* FeCo2Pt [I-4m2]: r²SCAN with spin–orbit coupling spin part of the magnetisation 1.67 T
* CsFe2S3 [Cmcm]: r²SCAN+rVV10 S rms displacement from equilibrium along a, ⟨u_a²⟩^(1/2), at 298 K 0.127 angstrom, root-mean-square displacement of sulfur atoms along b at 298 K 0.146 angstrom, root-mean-square displacement of sulfur along the c axis at 298 K 0.107 angstrom
* Ba4Ta2O9 [P6_3/m], electrons: HSE06 with spin–orbit coupling S at carrier concentration 1e+18 cm⁻³ and T = 600 K -680 uV/K, S at carrier concentration 1e+19 cm⁻³ and T = 600 K -482 uV/K, S at carrier concentration 1e+20 cm⁻³ and T = 600 K -286 uV/K, S at carrier concentration 1e+21 cm⁻³ and T = 600 K -106 uV/K
* RbBa2TaO5 [Immm], same cell size and shape as RbSr2TaO5: r²SCAN softest optical mode frequency at q = 0 (negative if unstable) 81.47 1/cm, mean electronic dielectric constant ε∞ 3.994, orientationally averaged refractive index in the long-wavelength limit 1.998
* LiMgScBr6 [P-31c]: r²SCAN+rVV10 closest Sc–Br contact distance 2.65 angstrom, closest Mg–Br contact distance 2.66 angstrom, closest Li–Br contact distance 2.78 angstrom
* Ba3Pd7Ga2 [R-3m]: r²SCAN average interband ε₂ between 800 and 2500 nm 27
* CaNi6Ga4 [P-6m2]: r²SCAN (remark: metallic, and in good metals electrons carry most of the heat) ratio of bulk modulus to shear modulus 2.77, longitudinal wave velocity 5.24 km s⁻¹, shear wave velocity 2.59 km s⁻¹, average sound velocity 2.90 km s⁻¹, Debye characteristic temperature 362 K, minimum phonon thermal conductivity 1.0 W m-1 K-1
* CaGaGe [P6_3/mmc]: GGA-PBEsol shear modulus of elasticity 36 GPa, elastic modulus 88 GPa
* GaGeSe [R-3m]: r²SCAN+D4 shear modulus of elasticity 24 GPa, elastic modulus 58 GPa
* Ra4CaMn2MoO12 [R3m]: r²SCAN+U ΔEf -2.7 eV/atom
* monoclinic ScOF [P2_1/c]: r²SCAN0 magnetic moment 0.0 Bohr magnetons per atom
* CuAsSe [P-3m1]: r²SCAN shear modulus of elasticity 20.7 GPa, elastic modulus 56.5 GPa, Poisson coefficient 0.37, ρ 5.61 g/cc, hydrostatic bulk modulus 71.1 GPa, universal anisotropic index 2.5 [observed: CuAsSe (Pbcn): density 5.5 g/cm³ (single crystal, measured density)]
* MnAlSi [I4mm]: HSE06 with spin-orbit coupling where it matters, at 300 K HSE06 hole DOS mass 2.92 m_0
* Be3P2 [I-42d]: r²SCAN+rVV10 calculated min. direct gap 1.09 eV
* CS2 [Cmce], under 4 GPa pressure: r²SCAN+D4 calculated band-gap energy 2.4 eV
* BiInSe3 [Cmc2_1]: r²SCAN and r²SCAN+rVV10 (remark: signs depend on the cell's orientation) electro-optical coefficient r33 14.2 pm/V, electro-optical coefficient r23 -6.91 pm/V, electro-optical coefficient r13 -5.71 pm/V, electro-optical coefficient r51 -4.91 pm/V, electro-optical coefficient r42 2.16 pm/V